Q: What does DFT (r2SCAN) give for S₄Zr₅ [No. 87]?
A: The mass density is 5.243 g/cm³, the mean distance to the closest neighbouring atom is 2.652 angstrom, the lattice parameter a is 10.20 angstrom, the lattice constant c is 3.557 angstrom and the average bond length from S to its 6 closest atoms is 2.678 angstrom.

Task: estimate the r2SCAN+D3(BJ) result for Ta₄V₅ [No. 139] (remark: doubtful: it includes the strain energy of another functional's geometry).
Answer: formation energy from the elements 0.04 eV/atom

Q: What does DFT (r2SCAN) give for CoNi₂ [No. 63]?
A: The Vzz at the Co nucleus is -2.94 ×10²¹ V/m², the EFG asymmetry (Co) is 0.14, the magnitude of the Co quadrupole coupling constant is 29.9 MHz and the highest-frequency Co NQR line is 6.40 MHz.

Task: estimate the GW (G0W0 from HSE06) result for Ag₃La₃Sb₄ [No. 220] (with the lattice vectors of La₃Au₃Sb₄).
Answer: calculated energy band gap 0.99 eV

Task: estimate the DFT (r2SCAN) result for ordered Zr₀.₅Ti₀.₅N [No. 141].
Answer: formation energy from the elements -1.88 eV/atom

Q: What does DFT (r2SCAN) give for TiVB [Cmcm]?
A: The orbital-resolved DOS at EF for Ti 3d (eV⁻¹ per Ti atom) is 0.88, the orbital-resolved DOS at EF for V 3d (eV⁻¹ per V atom) is 1.04 and the orbital-resolved DOS at EF for B 2p (eV⁻¹ per B atom) is 0.12.

Q: What does DFT (r2SCAN) give for CuO₆PtW [No. 7]?
A: The lattice vibrational free energy at 50 K is 71 meV atom⁻¹, the lattice vibrational free energy at 100 K is 70 meV atom⁻¹, the lattice vibrational free energy at 200 K is 61 meV atom⁻¹, the lattice vibrational free energy at 298 K is 46 meV atom⁻¹, the lattice vibrational free energy at 600 K is -37 meV atom⁻¹ and the lattice vibrational free energy at 1000 K is -201 meV atom⁻¹.

Q: What does DFT (r2SCAN) give for Ga₈MgZn₂ [No. 12]?
A: The unscreened plasma frequency is 8.53 eV, the root mean square (RMS) electron velocity on the Fermi surface is 11.9 ×10⁵ m/s, the ρλ is 8.44 ×10⁻¹⁶ Ω m², the minimum unscreened plasma frequency is 7.99 eV, the maximum plasma frequency is 9.03 eV and the ρλ product along the best axis is 7.81 ×10⁻¹⁶ Ω m².

Q: What does DFT (r2SCAN) give for ordered Sn₀.₇₅Ge₀.₂₅O₂ [No. 71]?
A: The r.m.s. amplitude of vibration of tin parallel to the a axis at 298 K is 0.047 angstrom, the rms vibrational amplitude of Sn in the b direction at 298 K is 0.058 angstrom, the root-mean-square displacement of tin along the c axis at 298 K is 0.058 angstrom, the r.m.s. amplitude of vibration of germanium parallel to the a axis at 298 K is 0.049 angstrom, the rms vibrational amplitude of Ge in the b direction at 298 K is 0.062 angstrom and the root-mean-square displacement of germanium along the c axis at 298 K is 0.057 angstrom.

Task: estimate the DFT (r2SCAN) result for Mn₅PdPt₆ [No. 71].
Answer: density of states at the Fermi level with spin-orbit coupling 0.43 per eV per atom

Q: What does DFT (r2SCAN) give for TiAl2 [I41/amd] (at 600 K)?
A: The ω at 50% κph accumulation is 168 cm⁻¹ and the ω at 90% κph accumulation is 275 cm⁻¹.

Q: What does r2SCAN shifted to the HSE06 gap give for Cd₃F₆GeSe₂ [No. 12]?
A: The n (λ = 589 nm, E at 25° to a) is 2.00, the refractive index nb at 589 nm is 2.08 and the n at 589 nm along the indicatrix axis 29° from the crystallographic c axis is 2.19.

Task: estimate the r2SCAN+rVV10 result for LiNa₂S₄Ta [No. 111].
Answer: electron DOS effective mass 2.2 m_e, effective conduction band density of states (300 K) 8.3e+19 cm^-3, spacing of the two lowest CBs 0.01 eV, hole effective mass 3.9 m_e, density of states effective mass of holes 5.5 m_e and valence-band effective DOS at room temperature 3.2e+20 cm^-3

Task: estimate the r2SCAN+rVV10 shifted to the HSE06 gap result for Rb3TlCe2Se6 [C2/m].
Answer: calculated optical absorption onset relative to Eg 0.16 eV, threshold energy for direct absorption of 10 per micrometer 1.83 eV, α_direct at λ = 589 nm 14 per μm and ideal solar cell efficiency η (thickness L = 0.5 μm, direct absorption) 27.4 %

Q: What does r2SCAN50 give for As₂Te [No. 164] (remark: doubtful)?
A: The calculated widest gap in the density of states around EF is 1.265 eV and the calculated electronic gap between occupied and empty levels is 1.265 eV.

Q: What does r2SCAN+rVV10 give for YNiBi(100) grown on Y₂SiO₅(10-1)?
A: The W_sep is 1.37 J/m^2, the d_min (film–substrate) is 1.93 angstrom and the interfacial dipole is 0.600 eV.

Task: estimate the RPA@r2SCAN result for ordered W₀.₅Mo₀.₅SSe [No. 156].
Answer: formation energy from the elements -0.85 eV/atom

Task: estimate the DFT (r2SCAN) result for MgAg2SnTe4 [P-42m].
Answer: lowest zone-center optical phonon frequency (negative if imaginary) 20.21 cm⁻¹

Task: estimate the DFT (r2SCAN) result for Ru₃W [No. 187].
Answer: intraband plasma frequency Ωp 7.0 eV, rms electron speed at EF 0.51 ×10⁶ m/s, electronic density of states N(EF) for both spin directions 1.01 per eV per atom, Eliashberg coupling constant λ 0.82, electron-phonon coupling parameter for transport 0.81 and phonon energy at 50% of the integrated transport EPC strength λtr 19 meV

Q: What does r2SCAN+rVV10 give for the ZrSiTe/PtSe₂ monolayer junction?
A: The ideal work of separation (unrelaxed) is 0.284 J/m^2, the monolayer–substrate separation is 3.45 angstrom, the work function Φ of the contact is 4.90 eV and the vacuum level shift on adding the 2D layer is 0.171 eV.

Q: What does DFT (r2SCAN) give for Ag₃CaY₂ [No. 123]?
A: The modulus of rigidity (G) is 25.7 GPa, the E-modulus is 67.1 GPa, the Poisson's ratio σ is 0.31, the mass density is 6.18 g/cm³, the bulk modulus −V(∂P/∂V) is 57.9 GPa and the universal elastic anisotropy index is 0.10.

Q: What does DFT (r2SCAN) give for AgAu₂ [No. 141]?
A: The Vzz at the Ag nucleus is -1.39 ×10²¹ V/m² and the EFG asymmetry (Ag) is 0.20.

Task: estimate the HSE06+D3 result for RbNaTe [P4/nmm].
Answer: calculated lowest direct bandgap 3.08 eV, mass density 3.81 g/cm³ and energy above the lowest-energy combination of other phases -48 meV atom⁻¹

Task: estimate the r2SCAN+rVV10 result for a substitutionally disordered alloy of Zn₀.₆₃₃Cr₀.₃₆₇Te [No. 216].
Answer: formation energy from the elements -0.36 eV/atom

Task: estimate the MS-PBEl result for AlCa₂Sc₂Zn₇ [No. 35] (closely spaced dopants) (remark: doubtful: the average over energy may be far from the value at the Fermi level itself, and can even change the other way).
Answer: electronic DOS in a window of about ±0.4 eV centered on the Fermi energy 0.509 states/eV per atom

Q: What does DFT (r2SCAN) give for Al₃Pd₂Y₂ [No. 12]?
A: The imaginary part of the interband dielectric function at 3 eV is 8.2 and the imaginary part of the interband dielectric function at 5 eV is 7.5.

Q: What does r2SCAN+rVV10 give for AcCdCsTe₃ [No. 63]?
A: The volume per atom is 41.2 Å³/atom.

Task: estimate the LAK result for lead aluminate [No. 11].
Answer: harmonic average of the effective mass of holes over crystal directions 0.885 m_e

Q: What does DFT (r2SCAN) give for YRh3Sn2 [P6mm]?
A: The density of states at the Fermi level is 0.24 per eV per atom.

Task: estimate the DFT (PBEsol) result for lanthanum lutetium oxide [No. 31].
Answer: ε(0) 28.3
In experiments on LaLuO3 (perovskite, Pnma), the static permittivity is 22 (single crystal).

Task: estimate the r2SCAN+U shifted to the HSE06 gap result for CrCs₂F₆I [No. 139].
Answer: zero-frequency electronic refractive index 1.59, electronic part of the relative permittivity (εel) 2.51, optical constant n at 589 nm 1.60, static electronic birefringence 0.087, birefringence (λ = 589 nm) 0.092 and Abbe's number 47

Q: What does DFT (r2SCAN) give for CuIrS2 [P21/m]?
A: The electron DOS effective mass is 1.2 m_e, the effective conduction band density of states (300 K) is 3.2e+19 cm^-3, the spacing of the two lowest CBs is 0.52 eV, the hole effective mass is 0.87 m_e, the density of states effective mass of holes is 3.3 m_e and the valence-band effective DOS at room temperature is 1.5e+20 cm^-3.